When isoferroplatinum (FePt3) is calculated with DFT-r2SCAN (remark: not the ground state), the conventional cell volume (4 atoms) is 58.84 Å³ and the volume per atom is 14.71 Å³. We ran rVV10 on Si2SbTe2Se in Pm and found that its cell volume V is 341.0 Å³ and its number of atoms in the cell is 12. We ran DFT-PBE on LiTiPt2 in Fm-3m and found that its volume of the conventional unit cell is 233.5 Å³ and its number of atoms in the cell is 16. We ran r2SCAN+D3(BJ) on CdZnSSe in P3m1 and found that its unit cell volume (4 atoms) is 93.90 Å³ and its volume per atom is 23.48 Å³. We ran DFT-r2SCAN on Au2TiF6 in P-31m and found that its unit cell volume is 124.6 Å³ and its number of atoms in the cell is 9. When ZnBi2O6 in P42/mnm is calculated with PET-OMat-S (machine-learned potential), the unit cell volume is 244.2 Å³ and the number of atoms in the cell is 18. When clinoenstatite-type MgGeO3 is calculated with rigid-ion Morse (force field), the conventional cell volume is 464.2 Å³ and the number of atoms in the cell is 40. When Mn2F3I in Cm is calculated with r2SCAN+rVV10 (remark: not the ground state), the unit-cell volume (Z = 2) is 254.7 Å³ and the volume per atom is 21.22 Å³. When BaLaO in P4/nmm is calculated with HSE12s, the unit cell volume (Z = 2) is 241.4 Å³ and the volume per atom is 40.23 Å³. When Ca2PuBr6 in R-3 is calculated with r2SCAN+rVV10, the volume of the conventional unit cell (hexagonal axes) is 953.6 Å³ and the number of formula units Z is 3. When layered hexagonal ScN is calculated with CHGNet 0.3.0 (machine-learned potential), the cell volume V is 53.97 Å³ and the number of atoms in the cell is 4. When Cs3GaF6 in I4/mmm is calculated with DFT (LDA), the unit cell volume (Z = 2) is 385.3 Å³. We ran rev-vdW-DF2 on β-KrF2 and found that its volume of the unit cell (6 atoms) is 120.1 Å³ and its volume per atom is 20.02 Å³. When alpha-BiB3O6 in C2 is calculated with DFT-PBE, the unit-cell volume is 248.3 Å³ and the number of formula units Z is 2. We ran LAK on Si3Ge5 in Cm and found that its unit-cell volume is 362.0 Å³ and its number of formula units Z is 2. We ran SevenNet-0+D3(BJ) (machine-learned potential) on WSSe in R3m and found that its cell volume (hexagonal axes) is 166.1 Å³ and its number of formula units Z is 3.